Simulation summary

PrIrIn2 (Cmcm)
functional: r2SCAN meta-GGA
remark: 4f levels left out
calculated electronic band gap: 0.0 eV

Ca2ZnBiN (P4/mmm), at a temperature of 300 K
functional: r2SCAN meta-GGA
remark: metallic, and in good metals electrons carry most of the heat; the lattice part leaves out scattering by electrons, so may be too high
lattice thermal conductivity along the a axis within a single 100 nm grain: 2.9 W/m-K
lattice thermal conductivity along the b axis within a single 100 nm grain: 2.9 W/m-K
intragrain lattice thermal conductivity along c for a grain size of 100 nm: 3.6 W/m-K

Sr4AsNTe (Cmcm), electrons
functional: HSE06+SOC
maximum power factor divided by relaxation time at 300 K: 2.7 ×10¹⁰ W/(m K² s)
maximum power factor divided by relaxation time at 600 K: 7.4 ×10¹⁰ W/(m K² s)
maximum power factor divided by relaxation time at 900 K: 16 ×10¹⁰ W/(m K² s)

MgHg2Se3 (Imm2), holes
functional: r2SCAN+SOC
remark: The undoped crystal's own electrons and holes change the coefficient by 10 μV/K or more up to 10¹⁸ per cm³ at 600 K and up to 10¹⁹ at 900 K, and the second set's often at heavier doping and lower temperature too. Those values, of which some even have their sign reversed, hang on the gap, and on giving electrons and holes the same relaxation time. r2SCAN usually makes a gap too narrow. HSE06 gives these bands a gap of 0.88 eV
maximum power factor divided by relaxation time at 300 K: 8.3 ×10¹⁰ W/(m K² s)
maximum power factor divided by relaxation time at 600 K: 28 ×10¹⁰ W/(m K² s)
maximum power factor divided by relaxation time at 900 K: 52 ×10¹⁰ W/(m K² s)